The (01-12) surface of Ba3AgBiO6 (R-3c) (ending in half a plane of Bi over O) was studied in r²SCAN, where its outward displacement of the outermost Bi atoms relative to the slab centre equals 0.08 Å.

Within r2SCAN+rVV10, the (0001) surface of Nb3Cl8 (P-3m1) (ending in 3 Cl over Cl) is found to have an outward displacement of the outermost Cl atoms relative to the slab centre of 0.01 Å.

Within r²SCAN, the (110) face of Al1 As1 O1 V1 (No. 129) (a half-occupied layer of AlAs termination above VO) is found to have an outward displacement of the outermost Al atoms relative to the slab centre of -0.71 Å and an outward displacement of the outermost As atoms relative to the slab centre of 0.53 Å.

The (210) surface of rock-salt PbTe (Fm-3m) (ending in PbTe over PbTe) was studied in r2SCAN+rVV10, where its outward displacement of the outermost Te atoms relative to the slab centre equals 0.00 Å and its outward displacement of the outermost Pb atoms relative to the slab centre equals -0.24 Å.

Within r²SCAN, the (010) face of Ba1 F10 Zr2 (No. 15) (2 F termination above BaF<sub>2</sub>) is found to have an outward displacement of the outermost F atoms relative to the slab centre of -0.04 Å.

The (010) surface of C2H7FeO8P (P21/c) (ending in H over O) was studied in r2SCAN+U+rVV10, where its outward displacement of the outermost H atoms relative to the slab centre equals 0.13 Å.

The (110) surface of EuTl3 (Pm-3m) (ending in half a plane of Tl over EuTl) was studied in r²SCAN, where its outward displacement of the outermost Tl atoms relative to the slab centre equals -0.08 Å.

The (010) surface of Tl2MnF5·H2O (Cmcm) (ending in 2 F over 2 Tl) was studied in r2SCAN+U+rVV10, where its outward displacement of the outermost F atoms relative to the slab centre equals -0.08 Å.

Within r²SCAN, the (110) surface of GaIrO4 (I41md) (ending in 2 O over GaIr) is found to have an outward displacement of the outermost O atoms relative to the slab centre of 0.12 Å.

Within r²SCAN, the (100) face of Ge3 Li2 Nd2 (No. 63) (Ge3 Li2 Nd2 termination above Ge3 Li2 Nd2) is found to have an outward displacement of the outermost Nd atoms relative to the slab centre of -0.15 Å and an outward displacement of the outermost Li atoms relative to the slab centre of 0.24 Å.

Within r²SCAN, the (113) face of Ce2 In8 Ir1 (No. 123) (2 In termination above CeIn) is found to have an outward displacement of the outermost In atoms relative to the slab centre of 0.06 Å.

Within r2SCAN+rVV10, the (011) face of Cr1 Hg1 O6 Pb2 (No. 2) (Pb (out of PbO) termination above O (out of PbO) and Hg) is found to have an outward displacement of the outermost Pb atoms relative to the slab centre of -0.24 Å.

Within r²SCAN, the (111) face of cubic double perovskite Ba<sub>2</sub>MgReO<sub>6</sub> (a half-occupied layer of Mg termination above BaO<sub>3</sub>) is found to have an outward displacement of the outermost Mg atoms relative to the slab centre of -0.48 Å.

Within r²SCAN, the (010) face of Ir1 La2 Ni1 Zn4 (No. 38) (Ir1 La2 Ni1 Zn4 termination above Ir1 La2 Ni1 Zn4) is found to have an outward displacement of the outermost La atoms relative to the slab centre of -0.04 Å, an outward displacement of the outermost Ni atoms relative to the slab centre of -0.19 Å, an outward displacement of the outermost Zn atoms relative to the slab centre of -0.07 Å and an outward displacement of the outermost Ir atoms relative to the slab centre of -0.19 Å.

The (101) face of B2 C2 Lu1 (No. 127) (a half-occupied layer of Lu termination above BC) was studied in r²SCAN, where its outward displacement of the outermost Lu atoms relative to the slab centre equals -0.21 Å.

Within r²SCAN, the (001) face of Ca1 Pd1 Si1 (No. 14) (Pd termination above Ca) is found to have an outward displacement of the outermost Pd atoms relative to the slab centre of -0.17 Å.